tetragonal Zn2AuRu (space group P4/mmm) | DFT (r2SCAN) | small-sphere absorption in water over the 400–700 nm range: 17 μm²/μm³ | small-sphere absorption in water over the 700–1350 nm range: 5.8 μm²/μm³
tetragonal TiBa2Se2S2 (space group I4/mmm) | r2SCAN+rVV10 | average Bader charge of Ba: 1.48 e | average Bader charge of Ti: 1.84 e | average Bader charge of Se: -1.23 e | average Bader charge of S: -1.17 e
trigonal Zn2MgAs2 (space group P-3m1) | DFT (r2SCAN) | magnesium phonon band centre: 161 cm⁻¹ | zinc phonon band centre: 131 cm⁻¹ | arsenic phonon band centre: 153 cm⁻¹
C6H15Cl3N3P3 (space group P-1) | r2SCAN+rVV10 | effective electron mass in the a direction: 0.29 m₀ | effective mass of electrons at an angle of 3° to [01−1]: 14 m₀